DFT results

With MS0, we obtain for Na3Ba2SrAsSb2 (Amm2) a unit cell volume (Z = 2) of 590.8 Å³ and a volume per atom of 32.82 Å³.

Calculations on GdCuO3 (R-3c) with r2SCAN+U yield a volume of the unit cell (hexagonal axes, Z = 6) of 326.4 Å³.

With PBEsol0, we obtain for Ca6ZrSe8 (Fm-3m) a volume of the unit cell of 1589 Å³ and a number of atoms in the cell of 60.

Calculations on PdAu3 (Fm-3m) with PET-MAD-S 1.6 (machine-learned potential) yield a cell volume (Z = 4) of 274.5 Å³.

With vdW-DF-cx, we obtain for NiRh5 (P-6m2) a conventional cell volume of 79.02 Å³ and a number of atoms in the cell of 6.

Calculations on Ba2SrTi3O9 (P3m1) with MACE-MPA-0 (machine-learned potential) yield a cell volume (Z = 1) of 196.5 Å³.

With r2SCAN+rVV10, we obtain for RbGeI3 (P212121) a cell volume V (Z = 4) of 813.8 Å³ and a volume per atom of 40.69 Å³.

Calculations on Sc3RuIr2Ge3 (Amm2) with r²SCAN yield a cell volume of 293.9 Å³, a number of formula units Z of 2 and a volume per atom of 16.33 Å³.